DFT results

chalcopyrite In0.5Al0.5As by DFT-r2SCAN => formation energy per atom -0.51 eV/atom
Hf3Se4 (Cmmm) by DFT-r2SCAN => formation energy per atom -1.28 eV/atom
Cs2K3NaCl6 (C2/m) by r²SCAN+rVV10 => formation energy per atom -2.22 eV/atom
Fe7Si2O12 (C2/c) by r²SCAN+U => formation energy per atom -2.00 eV/atom
AuInSe2 (P42/m) by DFT-r2SCAN => formation energy per atom -0.44 eV/atom
Lu2H2ClI3 (P3m1) by DFT (LDA) => formation energy per atom -1.57 eV/atom
CsK2CrCl8 (P2/m) by r²SCAN+U+rVV10 => formation energy per atom -1.60 eV/atom
Sc3AgZn2 (P-3m1) by DFT-PBEsol => formation energy per atom -0.35 eV/atom
C13H9Cu2N3O4 (Pc) by r²SCAN+rVV10 => formation energy per atom -0.22 eV/atom
NaMg4V3O12 (I-42d) by DFT-r2SCAN => formation energy per atom -2.80 eV/atom
SrCu2SiTe4 (I222) by MACE-MPA-0 (machine-learned potential) => formation energy per atom -0.44 eV/atom
ZrCoNi2Al4 (P4/mmm) by DFT-PBEsol => formation energy per atom -0.48 eV/atom
double perovskite Ca2AlTaO6 by HSE06, corrected for spin-orbit coupling => formation energy per atom -3.17 eV/atom
ordered Hf0.25Ti0.75C (R-3m) by DFT-r2SCAN => formation energy per atom -0.97 eV/atom
CaCo2SiSb (I4mm) by DFT-PBEsol => formation energy per atom -0.52 eV/atom
Na3La2SmS6 (C2/m) by r²SCAN+rVV10 => formation energy per atom -2.12 eV/atom
Cs3Bi2Br6Cl3 (P-3m1) by r²SCAN+rVV10 => formation energy per atom -1.55 eV/atom
CaZn3In (Cmme) by DFT-r2SCAN => formation energy per atom -0.29 eV/atom
CoNi3Cu4 (R3m) by DFT-PBEsol => formation energy per atom 0.05 eV/atom
V2Co3Rh3 (Pmmm) by DFT-r2SCAN => formation energy per atom -0.23 eV/atom
ZrRh (Cmcm) by DFT-r2SCAN => formation energy per atom -0.85 eV/atom
Rb2Pu3IrO12 (C2) by DFT-r2SCAN => formation energy per atom -2.25 eV/atom
CrB-type YGe (Cmcm) by DFT-PBEsol => formation energy per atom -0.98 eV/atom
ErCrB4 (Pbam) by DFT-r2SCAN => formation energy per atom -0.74 eV/atom
YbCo3P2 (Pmmn) by DFT-r2SCAN => formation energy per atom -0.82 eV/atom
WC-type NbN (P-6m2) by DFT-r2SCAN => formation energy per atom -1.33 eV/atom [expt.: NbN (phase not stated): formation enthalpy = -56.2 kcal/mol (298 K)]
C12H32O22Yb2 (P-1) by r²SCAN+rVV10 => formation energy per atom -1.07 eV/atom
CaIr2As2 (P4/nmm) by DFT-r2SCAN => formation energy per atom -0.66 eV/atom
Cd2Al2Te4Se (P-3m1) by PET-OMat-S+D3(BJ) (machine-learned potential) => formation energy per atom -0.34 eV/atom
YTiN2 (C2/m) by DFT-r2SCAN => formation energy per atom -1.86 eV/atom
Ba3Ru2O9 (C2/c) by r²SCAN+U => formation energy per atom -1.95 eV/atom
CuAlS2 (P-4m2) by DFT-r2SCAN => formation energy per atom -0.96 eV/atom